Simulation summary

Q: What does r2SCAN with HSE06 band edges give for a Mg substitutional on Li in orthorhombic Li4GeO4 (Cmcm, no. 63) (site 8e at 0.16 0 0)?
A: The (-/+) thermodynamic transition level above the valence band edge is 5.58 eV and the (-/+) thermodynamic transition level below the conduction band edge is 0.61 eV.

Q: What does DD-RSH-CAM give for a Br-on-S antisite defect in monoclinic CdBiS2Br (C2/m, no. 12) (site 4i at 0.08 0 0.76)?
A: The (-/+) thermodynamic transition level above the valence band edge is 2.57 eV and the (-/+) thermodynamic transition level below the conduction band edge is 0.29 eV.

Q: What does r²SCAN give for an O substitutional on F in fluorite CaF2 (remark: the host may rearrange around O_F(+1))?
A: The (0/+) thermodynamic transition level above the valence band edge is 0.97 eV.

Task: estimate the HSE06 result for a S vacancy defect in cubic SnS2 (Fd-3m, no. 227) (remark: further charges may be stable).
Answer: (0/2+) thermodynamic transition level above the valence band edge 1.61 eV and (0/2+) thermodynamic transition level below the conduction band edge 0.46 eV

Task: estimate the HSE06 result for a S vacancy defect in stannite GaZn2CuS4.
Answer: (0/2+) thermodynamic transition level above the valence band edge 0.77 eV, (0/2+) thermodynamic transition level below the conduction band edge 1.86 eV, (-/0) thermodynamic transition level above the valence band edge 2.26 eV, (-/0) thermodynamic transition level below the conduction band edge 0.37 eV, (2-/-) thermodynamic transition level above the valence band edge 2.48 eV and (2-/-) thermodynamic transition level below the conduction band edge 0.15 eV

Task: estimate the r2SCAN+rVV10 with HSE06 band edges result for a C substitutional on As in orthorhombic InLiK2As2 (Cmce, no. 64) (site 8e at 0.25 0.4 0.25).
Answer: (0/+) thermodynamic transition level above the valence band edge 0.06 eV, (0/+) thermodynamic transition level below the conduction band edge 1.36 eV, (-/0) thermodynamic transition level above the valence band edge 0.70 eV and (-/0) thermodynamic transition level below the conduction band edge 0.72 eV

Q: What does HSE06 give for Na on Mg's site next to Na on Mg's site in MgO (Fm-3m)?
A: The (-/0) thermodynamic transition level above the valence band edge is 0.55 eV, the (-/0) thermodynamic transition level below the conduction band edge is 5.99 eV, the (2-/-) thermodynamic transition level above the valence band edge is 1.00 eV and the (2-/-) thermodynamic transition level below the conduction band edge is 5.54 eV.

Q: What does DD-RSH-CAM give for an O vacancy defect in orthorhombic Sr4Ba3O7 (Immm, no. 71) (site 4j at 0.5 0 0.07) (remark: further charges may be stable)?
A: The (+/2+) thermodynamic transition level above the valence band edge is 3.23 eV, the (+/2+) thermodynamic transition level below the conduction band edge is 2.09 eV, the (0/+) thermodynamic transition level above the valence band edge is 4.73 eV and the (0/+) thermodynamic transition level below the conduction band edge is 0.59 eV.

Q: What does r2SCAN with HSE06 band edges give for Mg on La's site in LaPdSbO6 (P312) (remark: further charges may be stable)?
A: The (-/0) thermodynamic transition level above the valence band edge is 0.85 eV and the (-/0) thermodynamic transition level below the conduction band edge is 2.70 eV.

Task: estimate the HSE06 result for a Li substitutional on Ca in triclinic Sn2CaF6 (P-1, no. 2).
Answer: (-/+) thermodynamic transition level above the valence band edge 1.10 eV and (-/+) thermodynamic transition level below the conduction band edge 3.20 eV

Q: What does HSE06 give for an Al substitutional on Zn in cubic BeZn3Te4 (P-43m, no. 215)?
A: The (-/+) thermodynamic transition level above the valence band edge is 2.34 eV and the (-/+) thermodynamic transition level below the conduction band edge is 0.44 eV.

Task: estimate the HSE06 result for a Zr substitutional on Bi in rhombohedral BiCsF6 (R-3, no. 148).
Answer: (0/+) thermodynamic transition level above the valence band edge 1.61 eV, (0/+) thermodynamic transition level below the conduction band edge 3.79 eV, (-/0) thermodynamic transition level above the valence band edge 2.71 eV and (-/0) thermodynamic transition level below the conduction band edge 2.68 eV